DFT results

The (001) surface of Sr4Hf3SnO12 [P-1] (ending in 2 O over 2 Hf, from the bulk band edges) was studied in r2SCAN, where its surface ionization potential equals 6.10 eV.

Within r2SCAN, CaMg3In4 [P4/mmm] is found to have a mean atomic volume of 24.0 Å3/atom.

Within r2SCAN, BaGaSn2 [P21/m] is found to have an elastic modulus c46 of -8.1 GPa.

full-Heusler Mn2TiSi (u: 9.2, double counting: fixed, bands: r2scan, kelvin: 600) was studied in r2SCAN+DMFT at 600 K with U = 9.2 eV and a fixed double counting, where its magnetic-ion PDOS normalized to the total DOS at the poorer DMFT gap edge (0 when the gap is absent or determined by a wide band) equals 0.00 %.